FeGa2(PO4)3 (C2, no. 5); r2SCAN+U and HSE06 (remark: signs depend on the cell's orientation); piezoelectric matrix element d34 (strain-charge form): 1.0 pC/N; piezoelectric matrix element d36 (strain-charge form): -0.7 pC/N
MgCdS2 (P-4m2, no. 115); r2SCAN (remark: signs depend on the cell's orientation); piezoelectric matrix element d15 (strain-charge form): -10.4 pC/N; piezoelectric matrix element d31 (strain-charge form): -5.6 pC/N
GeF2 (P212121, no. 19); r2SCAN+rVV10 and r2SCAN (remark: signs depend on the cell's orientation); piezoelectric matrix element d14 (strain-charge form): 18.3 pC/N; piezoelectric matrix element d25 (strain-charge form): 21.1 pC/N; piezoelectric matrix element d36 (strain-charge form): 32.6 pC/N
Cu3TaTe2S2 (Cmm2, no. 35); r2SCAN (remark: signs depend on the cell's orientation); piezoelectric matrix element d15 (strain-charge form): 4.9 pC/N; piezoelectric matrix element d24 (strain-charge form): -7.5 pC/N; piezoelectric matrix element d31 (strain-charge form): 0.4 pC/N; piezoelectric matrix element d32 (strain-charge form): -2.6 pC/N; piezoelectric matrix element d33 (strain-charge form): 0.1 pC/N
Y2Ag2Te3Se (Cm, no. 8); r2SCAN+rVV10 and r2SCAN (remark: signs depend on the cell's orientation); piezoelectric matrix element d11 (strain-charge form): 2.5 pC/N; piezoelectric matrix element d12 (strain-charge form): -0.6 pC/N; piezoelectric matrix element d13 (strain-charge form): -1.6 pC/N; piezoelectric matrix element d15 (strain-charge form): -0.8 pC/N; piezoelectric matrix element d24 (strain-charge form): -3.7 pC/N; piezoelectric matrix element d26 (strain-charge form): -4.1 pC/N
MgW4O12 (P1, no. 1); r2SCAN+U and HSE06 (remark: signs depend on the cell's orientation); piezoelectric matrix element d31 (strain-charge form): -1.7 pC/N; piezoelectric matrix element d32 (strain-charge form): -4.5 pC/N; piezoelectric matrix element d33 (strain-charge form): 4.4 pC/N; piezoelectric matrix element d34 (strain-charge form): -7.2 pC/N; piezoelectric matrix element d35 (strain-charge form): 2.9 pC/N; piezoelectric matrix element d36 (strain-charge form): 1.0 pC/N
NaSbP2S6 (P21, no. 4); r2SCAN (remark: signs depend on the cell's orientation); piezoelectric matrix element d34 (strain-charge form): 6.1 pC/N; piezoelectric matrix element d36 (strain-charge form): -1.5 pC/N
LiP5 (Pna21, no. 33); r2SCAN (remark: signs depend on the cell's orientation); piezoelectric matrix element d15 (strain-charge form): 1.1 pC/N; piezoelectric matrix element d24 (strain-charge form): 23.9 pC/N; piezoelectric matrix element d31 (strain-charge form): -2.8 pC/N; piezoelectric matrix element d32 (strain-charge form): 1.2 pC/N; piezoelectric matrix element d33 (strain-charge form): -3.3 pC/N
Y(HCO2)3 (R3m, no. 160); r2SCAN (remark: signs depend on the cell's orientation); piezoelectric matrix element d15 (strain-charge form): -5.6 pC/N; piezoelectric matrix element d22 (strain-charge form): 3.5 pC/N; piezoelectric matrix element d31 (strain-charge form): 0.5 pC/N; piezoelectric matrix element d33 (strain-charge form): -2.9 pC/N
SnSbF5 (Cc, no. 9); r2SCAN (remark: signs depend on the cell's orientation); piezoelectric matrix element d11 (strain-charge form): 42.1 pC/N; piezoelectric matrix element d12 (strain-charge form): -16.8 pC/N; piezoelectric matrix element d13 (strain-charge form): 6.4 pC/N; piezoelectric matrix element d15 (strain-charge form): 23.5 pC/N; piezoelectric matrix element d24 (strain-charge form): -32.3 pC/N; piezoelectric matrix element d26 (strain-charge form): 35.6 pC/N
Ru2As3P (Pm, no. 6); r2SCAN (remark: signs depend on the cell's orientation); piezoelectric matrix element d31 (strain-charge form): -0.2 pC/N; piezoelectric matrix element d32 (strain-charge form): -0.2 pC/N; piezoelectric matrix element d33 (strain-charge form): 0.3 pC/N; piezoelectric matrix element d35 (strain-charge form): 0.2 pC/N
MgNiPdF6 (P42nm, no. 102); r2SCAN+U and HSE06 (remark: signs depend on the cell's orientation); piezoelectric matrix element d15 (strain-charge form): -0.1 pC/N; piezoelectric matrix element d31 (strain-charge form): -0.2 pC/N; piezoelectric matrix element d33 (strain-charge form): 0.3 pC/N
Cu2ZnSiTe2Se2 (C2, no. 5); r2SCAN (remark: signs depend on the cell's orientation); piezoelectric matrix element d34 (strain-charge form): 1.2 pC/N; piezoelectric matrix element d36 (strain-charge form): 0.8 pC/N
AgCrP2Se6 (C2, no. 5); r2SCAN+rVV10 and PBEsol+U (remark: signs depend on the cell's orientation); piezoelectric matrix element d14 (strain-charge form): 2.2 pC/N; piezoelectric matrix element d16 (strain-charge form): 2.0 pC/N; piezoelectric matrix element d21 (strain-charge form): 1.0 pC/N; piezoelectric matrix element d22 (strain-charge form): -0.9 pC/N; piezoelectric matrix element d23 (strain-charge form): -0.6 pC/N; piezoelectric matrix element d25 (strain-charge form): -1.6 pC/N
K6MgO4 (P63mc); r2SCAN (remark: signs depend on the cell's orientation); piezoelectric matrix element d15 (strain-charge form): -1.5 pC/N; piezoelectric matrix element d31 (strain-charge form): 1.7 pC/N; piezoelectric matrix element d33 (strain-charge form): -3.7 pC/N
Lu2V2O7 (P1, no. 1); r2SCAN+U and HSE06 (remark: signs depend on the cell's orientation); piezoelectric matrix element d21 (strain-charge form): 0.3 pC/N; piezoelectric matrix element d22 (strain-charge form): 0.2 pC/N; piezoelectric matrix element d23 (strain-charge form): -0.7 pC/N; piezoelectric matrix element d24 (strain-charge form): -0.8 pC/N; piezoelectric matrix element d25 (strain-charge form): 2.0 pC/N; piezoelectric matrix element d26 (strain-charge form): -0.3 pC/N